r2SCAN+rVV10 run on AsOF (space group P2₁) finished: calculated band gap of the nonpolar reference structure = 3.35 eV
r²SCAN run on Ti₃Bi₂La₂O₁₂ (space group Fmm2) finished: calculated band gap of the nonpolar reference structure = 2.59 eV